[r²SCAN with HSE06 band edges] 3C-silicon carbide (F-43m), interstitial Al atom, defect formation energy minimized over growth conditions (remark: further charges may be stable): defect formation energy at mid-gap = 4.38 eV
[r²SCAN] FeHC5O4 (C2/m), (20-1) facet, O-terminated, with O and Fe2H2C10O4 beneath: surface formation energy = 0.1 J/m^2
[r²SCAN] CuIn5LaPt (Imm2): hyperbolic bandwidth = 0.00 eV, average interband contribution to Im(ε) in the 800–2500 nm range = 45
[r²SCAN] MgPdRhSb (F-43m), 121Sb Mössbauer spectroscopy: δ(Sb) relative to InSb = 2.45 mm/s, quadrupolar coupling constant at the Sb nucleus = 0.00 mm/s
[r²SCAN] F5NaPt (C2/c): per-atom electron population of the occupied Pt(5d) states = 7.3, normalized first moment of the occupied Pt 5d projected density of states about the VBM = -3.62 eV, per-atom electron population of the occupied F(2p) states = 5.6, normalized first moment of the occupied F 2p projected density of states about the VBM = -3.58 eV
[r²SCAN+rVV10] BiGaSbSr2 (Pmmn): elastic constant C11 = 57.1 GPa, elastic constant C12 = 27.0 GPa, elastic constant C13 = 14.2 GPa, elastic constant C22 = 48.0 GPa, elastic constant C23 = 24.5 GPa, elastic constant C33 = 58.3 GPa
[r²SCAN] Au2CaF8 (I422), T = 300 K: third- to second-order force ratio F_3/F_2 in percent at classical thermal displacements = 17, four-phonon share of heat-carrying phonon scattering in per cent = 12, percentage contribution of tunneling to thermal conductivity = 9
[r²SCAN+rVV10] Cr3RhTe8 (R-3m): electric field gradient V_zz at Cr = -0.92 ×10²¹ V/m², EFG asymmetry (Cr) = 0.64, modulus of the chromium nuclear quadrupole coupling e²Qq/h = 3.34 MHz, highest nuclear quadrupole resonance frequency of chromium = 1.78 MHz, electric field gradient V_zz at Rh = -2.29 ×10²¹ V/m², EFG asymmetry (Rh) = 0.02
[HSE06] VF3 (Pm-3m), spins 90° spiral: maximum atom-resolved spin moment = 1.535 μB
[r²SCAN] Nb2Pt9Zn (P4/mmm): wavelength of the reflectance dip = 690 nm, minimum reflectance of the dip = 58 %
[r²SCAN] Al3Ge2La3Ru (P-62m): average interband contribution to Im(ε) in the 800–2500 nm range = 17
[PBEsol] Co5Pd2 (Immm), spins ferromagnetic: D(E) averaged from about 0.4 eV below to about 0.4 eV above E_F = 1.064 states/eV per atom, spin polarization near the Fermi level = -62.91 %, maximum atom-resolved spin moment = 1.788 μB
[r²SCAN] Cr4S8Sn (F-43m): formation energy = -0.9 eV per atom
[MS-PBEl] CGe3Si2Sn2 (Amm2), 6 GPa: D(E) averaged from about 0.2 eV below to about 0.2 eV above E_F = 0.125 states/eV per atom
[r²SCAN] Nb2Rh3Zn (P4/mmm): formation energy = -0.5 eV per atom
[r²SCAN+rVV10] CeSSe2 (P2_1/m), T = 300 K: third- to second-order force ratio F_3/F_2 in percent at classical thermal displacements = 20, four-phonon share of heat-carrying phonon scattering in per cent = 20, percentage contribution of tunneling to thermal conductivity = 4
[r²SCAN+rVV10] CoK5O2S (P4/mmm): electric field gradient V_zz at Co = 4.64 ×10²¹ V/m², EFG asymmetry (Co) = 0.00, modulus of the cobalt nuclear quadrupole coupling e²Qq/h = 47.1 MHz, highest nuclear quadrupole resonance frequency of cobalt = 10.1 MHz, electric field gradient V_zz at O = 0.93 ×10²¹ V/m², EFG asymmetry (O) = 0.00
[HSE06] La2O6ScY (P2_1/c): calculated energy band gap = 6.1 eV
[r²SCAN] AgAl4Cu3Y2 (P-4m2): optical reflectivity R at 450 nm = 43 %, optical reflectivity R at 550 nm = 42 %, optical reflectivity R at 633 nm = 66 %, optical reflectivity R at 650 nm = 68 %
[r²SCAN] Tl6PoO12 (R-3): N_6s(E_F) of Tl in states/(eV·Tl atom) = 0.001, N_6p(E_F) of Tl in states/(eV·Tl atom) = 0.00, N_6p(E_F) of Po in states/(eV·Po atom) = 0.00, N_2p(E_F) of O in states/(eV·O atom) = 0.043
[r²SCAN] AlBCr (Cmcm): ε_1 at 633 nm = 15, imaginary part of the dielectric function at 633 nm = 24
[r²SCAN] Cu3Zn2 (C2/m): elastic constant C11 = 203 GPa, elastic constant C12 = 132 GPa, elastic constant C13 = 84.5 GPa, elastic constant C22 = 165 GPa, elastic constant C23 = 124 GPa, elastic constant C33 = 201 GPa
[r²SCAN shifted to the HSE06 gap] CaZnF4 (I41/amd): static refractive index n(0) = 1.42, electronic part of the relative permittivity (ε_el) = 2.02, n at 589 nm = 1.43, zero-frequency electronic birefringence Δn(0) = 0.023, 589 nm birefringence = 0.024, ν_d = 91; vs measured: CaZnF4 (I41/a): refractive index 1.465 (at 589 nm, in the basal plane)
[r²SCAN] Au6InMn (C2/m): per-atom electron population of the occupied Mn(3d) states = 5.4, centre of gravity of the occupied Mn 3d states with respect to the Fermi energy = -3.56 eV, per-atom electron population of the occupied Au(5d) states = 9.7, centre of gravity of the occupied Au 5d states with respect to the Fermi energy = -4.70 eV, per-atom electron population of the occupied In(5s) states = 1.4, centre of gravity of the occupied In 5s states with respect to the Fermi energy = -6.13 eV
[r²SCAN+D3(BJ)] AlLaO6W (P312), (11-20) facet, slab thickness = 5.1 Å: surface ionization potential (IP) = 7.7 eV
[SevenNet-l3i5 (machine-learned potential)] HfSe (F-43m): structural energy difference relative to the P-6m2 form = 758.4 meV/atom
[r²SCAN+U+rVV10] Cl6CoTc (C2/m): E above hull = 26 meV/atom, mass density = 3.18 g cm⁻³
[r²SCAN] AlGaS3 (Pnma): hole polaron level depth (ε_pol − E_VBM) = 0.91 eV, self-trapping energy of the hole polaron = 0.15 eV
[r²SCAN] Pd2Sr3Zn3 (Cmcm): Im ε_inter at ħω = 3 eV = 6.2, Im ε_inter at ħω = 5 eV = 3.3
[r²SCAN+rVV10 with HSE06 band edges] VRh3(110) [Pm-3m]/BN(110) [F-43m] interface (remark: this method failed a lab check: a barrier's change between two metals on one substrate): electron injection barrier = 3.50 eV, hole injection barrier = 2.29 eV
[r²SCAN] BaCuSr3 (Pm-3m): first-neighbor distance r(Sr–Cu) = 3.11 angstrom, first-neighbor distance r(Ba–Sr) = 4.39 angstrom
[r²SCAN] zinc indate (Pnma): electron Fröhlich coupling constant = 1.18, electron polaron stabilization energy = 66 meV, conduction-band polaron mass = 0.29 m_e, α_h = 3.31, polaron binding energy for holes = 194 meV, polaron effective mass m_p* (holes) = 3.9 m_e